Simulation summary

We ran vdW-DF-C09 on brucite-type H2NiO2 (remark: other calculations of this phase find no net moment) and found that its total magnetic moment is 2.0 μB per formula unit.

We ran HSE06+D3 on BeAu2SiTe4 [I-4] and found that its total magnetic moment per formula unit is 0.00 Bohr magnetons.

We ran r2SCAN meta-GGA on NaAuSc2O4 [P-3m1] and found that its net moment per formula unit is 0.00 μB.

When Sc5Mn2B7 [Cmmm] is calculated with DFT (PBE), the total magnetic moment per formula unit is 0.00 Bohr magnetons.

When YGeTe4 [Cmcm] is calculated with r²SCAN+D4, the total magnetic moment is 0.00 μB per formula unit.

We ran GAM on SnNi2S3 [P-3m1] (remark: doubtful: it relaxed to a cell whose proportions differ from the given one's by over 8%; other calculations of this phase find no net moment) and found that its net magnetic moment is 1.00 μB/formula unit.

When Nb3V2Ge3 [P63/mcm] is calculated with r2SCAN meta-GGA (remark: the magnetic order is undecided), the magnetic moment is 0.4 μB per formula unit.

When Ta2Co3NiSi4 [C222] is calculated with PBEsol+SOC, the net moment is 0.31 μB/formula unit.